Computed values

| Compound | Symmetry | Theory | Result |
|---|---|---|---|
| ZnGdPtGe2 | I-4m2 | PBEsol | volume of the unit cell 178.0 Å³; number of atoms in the cell 10 |
| Na4MgSi2Se6 | C2 | r²SCAN | cell volume (Z = 2) 612.6 Å³ |